Calculations on a C substitutional on O (CO) in PdSeO4 (C2/c) (site 8f at 0.02 0.23 0.08) with r2SCAN with HSE06 band edges yield a zero phonon line (electron capture at charge +1) of 2.37 eV, a relaxation energy (electron capture at charge +1) of 0.42 eV, a mean phonon energy (electron capture at charge +1) of 91 meV, a classical barrier to nonradiative capture (electron capture at charge +1) of 2.30 eV, an emission peak if radiative (electron capture at charge +1) of 1.96 eV and an emission width at 300 K (electron capture at charge +1) of 0.47 eV. With r2SCAN+rVV10, we obtain for C16H14N2O (P-1) a field gradient Vzz (O) of -14.5 ×10²¹ V/m², a field gradient's asymmetry (O) of 0.20, a quadrupole coupling size (O) of 8.99 MHz and a highest NQR line (O) of 2.68 MHz. With r2SCAN with HSE06 band edges, we obtain for a Mg substitutional on Sc (MgSc) in B-type Sc2O3 (site 4i at 0.47 0 0.18) a unpaired electrons (charge +1) of 0.00, a unpaired electrons (charge 0) of 1 and a unpaired electrons (charge -1) of 0.00. With HSE, we obtain for BaLaCuCoO5 (P4mm) a calculated band gap of 2.43 eV. Calculations on the vacancy–N complex (VO–NO) in rutile SnO2 with r²SCAN yield a metastable transition level above valence band (+5/+4) of -0.91 eV and a metastable transition level above valence band (+4/+3) of -0.47 eV. With r²SCAN, we obtain for Na4Dy3PuS8 (R-3m) (remark: 4f levels left out) an energy above hull of 1 meV/atom, a density of 4.90 g/cm³ and a net moment without 4f moments of 5 μB per formula unit. With r2SCAN+rVV10, we obtain for LiBi4Nb3O14 (C2/c) a largest acousto-optic figure of merit for longitudinal sound of 14.87 10⁻¹⁵ s³/kg, a largest Brillouin figure n⁷p²/ρv of 887 10⁻⁹ m² s/kg, a change of the mean refractive index with pressure of 10.69 10⁻³ per GPa and a largest stress-optic coefficient of 10.78 per TPa. Calculations on SrEuAu2Sb2 (P-3m1) with r2SCAN+rVV10 yield a field gradient Vzz (Sr) of 0.11 ×10²¹ V/m², a field gradient's asymmetry (Sr) of 0.00, a quadrupole coupling size (Sr) of 0.821 MHz, a highest NQR line (Sr) of 0.137 MHz and a field gradient's asymmetry (Eu) of 0.00. With HSE12s, we obtain for AlGaTe3 (Cc) (+1% biaxial strain in the (100) plane) a lowest optical phonon at the zone centre (negative if imaginary) of 37.48 cm⁻¹. With GGA-PBEsol, we obtain for a Mn substitutional on Rh (MnRh) (12-fold site) in Rh3CuGa4 (C2/m) (1 in 12) a density of states within about 0.4 eV of the Fermi level of 0.370 states/eV per atom, a spin polarisation near the Fermi level of -11.45 %, a net spin moment of the cell of 1.542 μB and a largest spin moment on one atom of 2.051 μB. Calculations on Be2Si2As3P (C2) with GW (G₀W₀@r2SCAN) yield a calculated band gap of 1.88 eV. Calculations on Li3FeCuH6 (R-3m) with r²SCAN yield a net magnetic moment of 0.00 μB per atom. With r²SCAN, we obtain for YPdIn2 (I4mm) a states at the Fermi level per eV per atom of its element (Y 4d) of 0.57, a states at the Fermi level per eV per atom of its element (Pd 4d) of 0.14, a states at the Fermi level per eV per atom of its element (In 5s) of 0.027 and a states at the Fermi level per eV per atom of its element (In 5p) of 0.29. With r2SCAN+U, we obtain for Mn2(SO4)(OH)2 (C2/c) (at 300 K) a lattice thermal conductivity of 2.2 W/(m K), an isotopically pure lattice thermal conductivity of 2.2 W/(m K), a lattice thermal conductivity in 100 nm grains of 1.8 W/(m K), a lattice thermal diffusivity of 0.90 mm²/s and an isochoric heat capacity of 2.45 MJ/(m³ K). Calculations on the 119Sn Mössbauer effect in BaMg4Sn2 (P42/mnm) with r²SCAN yield an isomer shift against CaSnO3 or SnO2 (Sn) of 1.94 mm/s, a quadrupole splitting (Sn) of -0.99 mm/s, a field gradient Vzz (Sn) of 11.5 ×10²¹ V/m² and a field gradient's asymmetry (Sn) of 0.49. Calculations on In4AlP4As (Imm2) (+1.5% biaxial strain in the (010) plane) with GGA-PBEsol yield a lowest optical phonon at the zone centre (negative if imaginary) of 50.05 cm⁻¹. Calculations on the (010) surface of Cu6PdO8 (Immm) with r²SCAN yield a work function of 5.68 eV. Calculations on melt-quenched amorphous W0.58Ta0.37Y0.05 with r²SCAN (remark: a learned potential made the glass; some cells are partly ordered; this method failed its lab check) yield a total thermal conductivity at 300 K of 5.53 W/(m K), an electronic thermal conductivity at 300 K of 4.98 W/(m K) and a vibrational thermal conductivity at 300 K of 0.55 W/(m K). With r²SCAN, we obtain for La3MgAlS7 (P63) a bulk modulus of 59 GPa. With PET-OMat-S (machine-learned potential), we obtain for CuIrSiS4 (Imma) a lowest optical phonon at the zone centre (negative if imaginary) of 79.19 cm⁻¹, a mean lattice thermal conductivity at 300 K of 10.43 W/(m K) and a mean lattice thermal conductivity at 300 K with a single isotope of each element of 10.51 W/(m K). Calculations on Sc2CoP (Amm2) with r²SCAN yield a root-mean-square Fermi velocity of 2.76 10⁵ m/s, a plasma frequency along a of 1.83 eV, a plasma frequency along b of 3.16 eV and a plasma frequency along c of 1.64 eV. Calculations on RbBi2Br7 (P-1) with r2SCAN+rVV10 yield a density of 5.05 g/cm³, an energy above competing phases of 6 meV/atom and a cohesive energy of 2.70 eV/atom. Calculations on GaTi4N2S (P-6m2) with r²SCAN yield a bulk modulus of 176 GPa. Calculations on CuInZrTeSe2 (Cmcm) with r2SCAN+rVV10 yield a states at the Fermi level per eV per atom of its element (Cu 3d) of 0.008, a states at the Fermi level per eV per atom of its element (In 5s) of 0.001, a states at the Fermi level per eV per atom of its element (In 5p) of 0.014, a states at the Fermi level per eV per atom of its element (Zr 4d) of 0.090, a states at the Fermi level per eV per atom of its element (Te 5s) of 0.00 and a states at the Fermi level per eV per atom of its element (Te 5p) of 0.025. With r²SCAN, we obtain for Sc2Pt2InGa3 (Cm) an interband ε2 (3 eV) of 13 and an interband ε2 (5 eV) of 8.7. With HSE, we obtain for Na6CdI8 (Fm-3m) a calculated least direct gap of 3.60 eV, a density of 3.88 g/cm³ and an energy above competing phases of 7 meV/atom. Calculations on Ag2ZnBr2Cl2 (Pmn21) with HSE yield a calculated least direct gap of 3.57 eV and a calculated band gap with spin-orbit coupling of 3.54 eV. With r²SCAN, we obtain for the (20-3) surface plane of Ti2TcO6 (C2/m) a surface energy of 0.83 J/m². With r2SCAN+rVV10, we obtain for glassy Hf0.51Al0.2Y0.15La0.14O1.755 (remark: a learned potential made the glass) a density of 7.30 g/cm³. With r²SCAN, we obtain for Ti8NbV15O56 (R3) a volume of 15.7 Å³ per atom. With r2SCAN+rVV10, we obtain for CaSn4Se5 (Immm) a shear modulus of 30.9 GPa, a Young's modulus of 77.6 GPa, a Poisson ratio of 0.26, a density of 5.63 g/cm³, a hydrostatic bulk modulus of 53.1 GPa and a universal anisotropy index of 2.1. Calculations on Zr5C4 (R-3m) with r²SCAN yield a cohesive energy of 7.45 eV/atom and a density of 6.39 g/cm³.